Calculated properties

| compound | space group | case | method | calculated energy band gap [eV] |
|---|---|---|---|---|
| Au₂CdI₄ | I4̄2m, no. 121 | using the Ag₂CdI₄ cell parameters | B3LYP+SOC | 1.82 |